r2SCAN+rVV10 run on K₂SnSbH (P2₁/m) finished: energy above the hull (EAH) = 0.0 meV/atom, atomization energy per atom = 2.51 eV/atom, crystallographic density Dx = 3.40 g/cm3, ΔEf with SOC = -0.422 eV/atom
r2SCAN+rVV10 run on Rb2CuHgCl5 (Cmc21) finished: energy above the hull (EAH) = 33 meV/atom, atomization energy per atom = 2.90 eV/atom, crystallographic density Dx = 4.15 g/cm3, ΔEf with SOC = -1.444 eV/atom